First-principles data

Task: estimate the DFT (r2SCAN) result for InAlN2 (space group R3m, rhombohedral) (-1.6% (0001) biaxial strain).
Answer: harmonic mean of the directional hole effective masses 0.434 mₑ, total energy per atom referenced to zero strain 7.798 meV atom⁻¹ and average of the two in-plane principal stresses (tension taken as positive) -5.954 GPa